Calculated properties

Ba3Ga2Al3 (space group P63/mmc), La substituting for Ba (14-fold site), 1 in 12
functional: r2SCAN+SOC
electronic DOS in a window of about ±0.4 eV centered on the Fermi energy: 0.396 states/eV per atom

CPb4Si7 (space group #156)
functional: MGGAC
electronic DOS in a window of about ±0.4 eV centered on the Fermi energy: 0.147 states/eV per atom

In8NiPd3 (space group #221)
functional: r²SCAN
remark: doubtful
electronic DOS in a window of about ±0.4 eV centered on the Fermi energy: 0.344 states/eV per atom

Cr3Ti2W (space group #123)
functional: PBEsol+SOC
electronic DOS in a window of about ±0.4 eV centered on the Fermi energy: 1.288 states/eV per atom
maximum spin magnetic moment on a single atom: 1.405 μ_B
highest atom-resolved orbital moment mL in absolute value: 0.014 μ_B

PdCuTe4 (space group P2/m), neutral Pd vacancy, 24-atom cell
functional: GGA-PBEsol
remark: doubtful: this method may have relaxed the cell to another structure than the given one
electronic DOS in a window of about ±0.4 eV centered on the Fermi energy: 0.575 states/eV per atom

Ti5TaSb2 (space group P-4m2), neutral Ti vacancy (site 2 of 2), 32-atom cell
functional: mBEEF
electronic DOS in a window of about ±0.4 eV centered on the Fermi energy: 1.221 states/eV per atom

AuCuO2 (space group #98), Cd(Au), site fraction 1/8
functional: r2SCAN+SOC
electronic DOS in a window of about ±0.4 eV centered on the Fermi energy: 0.448 states/eV per atom

AlB2-type ZrB2 (space group P6/mmm), S substituting for B, 1 in 16
functional: vdW-DF-cx
electronic DOS in a window of about ±0.4 eV centered on the Fermi energy: 0.264 states/eV per atom